Simulation summary

ZrNb3Al2C2 [P3m1]; r²SCAN; average volume per atom: 15 Å³/atom
Zn4TeSe3 [R3m]; r2SCAN+rVV10; mean Bader effective charge QB of Zn: 0.77 e; mean Bader effective charge QB of Te: -0.59 e; mean Bader effective charge QB of Se: -0.83 e
CrSn3(PO4)6 [R3]; r²SCAN; E(VB) − E(VB−1): 0.00 eV
gamma-Ge3N4 [Fd-3m], self-trapped hole; r²SCAN (remark: no self-trapped carrier was found); polaron binding energy: 0.00 eV
Y6PSe5 [C2/m, #12]; r²SCAN; formation energy from the elements: -2.0 eV/atom
Fe8Ag [I4/mmm], spins ferromagnetic; BEEF-vdW; magnetic moment per atom: 2.3 Bohr magnetons per atom
AgZn2GaSe4 [Pm, #6], negative charge carriers (e⁻); r2SCAN + SOC (remark: The undoped crystal's own electrons and holes change the coefficient by 10 μV/K or more up to 10¹⁸ per cm³ at 300 K, up to 10¹⁹ at 600 K and up to 10¹⁹ at 900 K, and the second set's often at heavier doping and lower temperature too. Those values hang on the gap, and on giving electrons and holes the same relaxation time. r2SCAN usually makes a gap too narrow. HSE06 gives these bands a gap of 0.53 eV); Seebeck coefficient α for a doping density of 1e+18/cm³ at 300 K: -84 uV/K; Seebeck coefficient α for a doping density of 1e+19/cm³ at 300 K: -74 uV/K; Seebeck coefficient α for a doping density of 1e+20/cm³ at 300 K: -27 uV/K
Y6Ge3TeSe2 [C2/m, #12]; r2SCAN+rVV10; ρλ product along the least favorable axis: 88.9 ×10⁻¹⁶ Ω m²
BaTi4N4 [P-42m, #111]; r²SCAN; ρ_calc: 4.64 g/cm^3; energy above the lowest-energy combination of other phases: 296 meV atom⁻¹; cohesive energy: 5.86 eV/atom; density of states at the Fermi energy: 0.62 per eV per atom
KGdS2 [R-3m, #166]; r2SCAN+rVV10 and HSE06; high-frequency relative permittivity: 4.40; ε_ion: 6.71; index of refraction (n): 2.10; optical anisotropy Δn: 0.247; below-gap reflectance: 0.125; αe: 13.2 Å³ per formula unit
CuAlHfS4 [Imma, #74]; r2SCAN + SOC (remark: The undoped crystal's own electrons and holes change the coefficient by 10 μV/K or more up to 10¹⁹ per cm³ at 600 K and up to 10²⁰ at 900 K, and the second set's often at heavier doping and lower temperature too. Those values, of which some even have their sign reversed, hang on the gap, and on giving electrons and holes the same relaxation time. r2SCAN usually makes a gap too narrow. HSE06 gives these bands a gap of 1.08 eV); intrinsic Seebeck coefficient at 300 K with DOS scattering: -623 uV/K; intrinsic Seebeck coefficient at 600 K with DOS scattering: -328 uV/K; intrinsic Seebeck coefficient at 900 K with DOS scattering: -225 uV/K
Y6Sb5S [C2/m]; r2SCAN+rVV10; ωp: 3.01 eV; Fermi velocity vF (rms): 7.20 ×10⁵ m/s; ρ·λ: 39.5 ×10⁻¹⁶ Ω m²; lowest plasma frequency ωp: 2.91 eV; Drude plasma energy (maximum over directions): 3.14 eV; resistivity–mean free path product along the best axis: 36.3 ×10⁻¹⁶ Ω m²
C14 Laves phase YbCd2; r²SCAN; highest phonon frequency ω_max: 176 cm^-1; mean phonon frequency: 83 cm^-1; TD derived from the average phonon frequency: 160 K; largest phonon band gap: 0 cm^-1; energy of zero-point lattice vibrations: 15.5 meV atom⁻¹; specific heat at constant volume at 298 K: 0.185 J/g·K
C4H8ClLiO2 [P212121, #19]; r2SCAN and r2SCAN+rVV10; na: 1.563; refractive index for polarisation parallel to the b-axis: 1.536; refractive index for light polarized along the c axis: 1.536
TlInS2(0001)/Lu2Si2O7(110) junction; r2SCAN+rVV10; interfacial work of separation: 0.27 J/m2; shortest film–substrate distance: 2.91 angstrom; interface dipole: -0.27 eV
La2TcFeSi2 [P-4m2, #115]; r²SCAN; formation energy from the elements: -0.5 eV/atom
K2InVCl6 [P-1, #2]; r2SCAN+U+rVV10 shifted to the HSE06 gap; calculated offset of the absorption onset above the band gap: 0.02 eV; direct optical absorption onset E_onset at 10 μm⁻¹: 1.88 eV
AlSb/InGaSb (In content 18.75%) interface grown on GaSb(001); HSE06 + SOC; electron barrier from AlSb into In0.1875Ga0.8125Sb: -0.521 eV; hole barrier from AlSb into In0.1875Ga0.8125Sb: -0.510 eV; calculated Eg(AlSb): 1.456 eV; calculated Eg(In0.1875Ga0.8125Sb): 0.425 eV
Y3Zn3Ge [Imm2, #44]; r²SCAN; rigidity modulus: 43.9 GPa; modulus of elasticity: 109 GPa; Poisson's ratio: 0.25; ρ_calc: 5.70 g/cm^3; bulk modulus (K): 70.7 GPa; universal anisotropy index (5G_V/GR + KV/KR − 6): 0.40
monoclinic LiYO2; r²SCAN; closest Li–O contact distance: 1.89 angstrom; closest Y–O contact distance: 2.20 angstrom
Fm-3m Pt(100) on I4/mmm Ba3In2O6(001); r2SCAN+rVV10 with HSE06 band edges (remark: this method failed a lab check: a barrier's change between two metals on one substrate); n-SBH: 0.130 eV; p-SBH: 1.99 eV
SnClF3 [Cmcm, #63], at 3 GPa; r2SCAN+D3(BJ); average volume per atom: 16 Å³/atom
ScNiGa2/Si(111) interface; r²SCAN; γ_int: 0.67 J/m2
Sc5Pb3 [P63/mcm]; r²SCAN; magnetic moment per atom: 0.1 Bohr magnetons per atom
ordered In0.75Ga0.25As0.25Sb0.75 [R3m, #160]; LDA; formation energy from the elements: -0.1 eV/atom
ZnIn2SnO6 [R3, #146]; r²SCAN (remark: signs depend on the cell's orientation); nonlinear optical coefficient d11: 1.90 pm/V; nonlinear optical coefficient d31: 0.89 pm/V; nonlinear optical coefficient d33: -0.62 pm/V; nonlinear optical coefficient d22: 0.54 pm/V
HfSiS contact to 1L BiOI; r2SCAN+rVV10 with HSE06 band edges (remark: this method failed a lab check: a barrier's change between two contacts, against spectra); p-SBH: 2.07 eV
CoV3O8 [Iba2, #45]; r2SCAN+U shifted to the HSE06 gap; a-axis refractive index at 589 nm: 2.33; nb(589 nm): 2.24; c-axis refractive index at 589 nm: 2.35
Y2RuIn8 [P4/mmm]; r²SCAN; B0: 72 GPa
SrAu2Al2 [P4/nmm, #129]; r²SCAN; superconducting pairing gap: 0.10 meV; London penetration depth λL: 48 nm; coherence length: 920 nm; phonon-enhanced Sommerfeld coefficient: 7.6 mJ/(K² mol of formula units); spin-summed Fermi-level DOS: 0.43 per eV per atom; unscreened plasma energy ħω_pl: 5.0 eV
FeB4/GaN(000-1) interface; r2SCAN with HSE06 band edges (remark: this method failed its lab check); n-SBH: 0.01 eV; p-SBH: 3.14 eV
HfTa2VC3 [R3m, #160]; LDA; mean density of states in a window of roughly ±0.4 eV centred on EF: 0.616 states/eV per atom